Computed values

modderite (CoAs) was studied in DFT (PBE), where its unit cell volume (8 atoms) equals 108.5 Å³.